DFT results

Ta3Nb2CN4 [P-6m2]
functional: PET-OMat-S (machine-learned potential)
lowest optical phonon at the zone centre (negative if imaginary): 79.83 cm⁻¹

Ti3MoRu2 [Cmmm]
functional: r2SCAN
lowest optical phonon at the zone centre (negative if imaginary): 144.0 cm⁻¹